Computed values

| compound | symmetry | theory | result |
|---|---|---|---|
| Nb₄ThC₄ | No. 87 | r2SCAN | volume of the unit cell 252.7 Å³; number of formula units Z 2 |
| cotunnite PbCl2 | Pnma | PBE | volume of the unit cell (Z = 4) 338.6 Å³ |
| Cu₄Pt | No. 166 | r2SCAN | unit cell volume (hexagonal axes, 15 atoms) 188.0 Å³ |
| Mo₃S₅Se | No. 156 | LDA | unit-cell volume (9 atoms) 154.8 Å³ |